DFT results

KCaCrCl6 (P-31c) | r2SCAN+U+rVV10 | other spins edge below the valence band top: 0.27 eV | other spins edge above the conduction band bottom: 1.31 eV
SrEuZnTe3 (Cmcm) | r2SCAN+rVV10 | other spins edge below the valence band top: 1.64 eV | other spins edge above the conduction band bottom: 0.21 eV
tetragonal Cs3Ta2OCl10 (I4/mmm, tetragonal) | r2SCAN+rVV10 | other spins edge below the valence band top: 3.18 eV | other spins edge above the conduction band bottom: 0.21 eV
monoclinic KCaMnCl6 (C2/c, monoclinic) | r2SCAN+U+rVV10 | other spins edge below the valence band top: 0.54 eV | other spins edge above the conduction band bottom: 2.67 eV
Ba3O2(AsO4) (Cmc21) | r²SCAN | other spins edge below the valence band top: 0.45 eV | other spins edge above the conduction band bottom: 3.11 eV
triclinic TlWF6 (P-1, triclinic) | r2SCAN+U | other spins edge below the valence band top: 2.23 eV | other spins edge above the conduction band bottom: 0.46 eV
orthorhombic CrVW2O8 (Cmmm, orthorhombic) | r2SCAN+U | other spins edge below the valence band top: 1.85 eV | other spins edge above the conduction band bottom: 1.05 eV
RaCo2(PO4)2 (R-3) | r2SCAN+U | other spins edge below the valence band top: 0.34 eV | other spins edge above the conduction band bottom: 1.56 eV
tetragonal cobalt mercury thiocyanate (I-4, tetragonal) | r²SCAN | other spins edge below the valence band top: 0.45 eV | other spins edge above the conduction band bottom: 0.42 eV
orthorhombic ZnNiCoO(PO4)2 (Pnma, orthorhombic) | r2SCAN+U | other spins edge below the valence band top: 0.23 eV | other spins edge above the conduction band bottom: 0.69 eV
triclinic NbV5(PO4)6 (P1, triclinic) | r2SCAN+U | other spins edge below the valence band top: 0.41 eV | other spins edge above the conduction band bottom: 0.03 eV
tetragonal Ra2US6 (P42/nmc, tetragonal) | r2SCAN+rVV10 | other spins edge below the valence band top: 0.95 eV | other spins edge above the conduction band bottom: 0.26 eV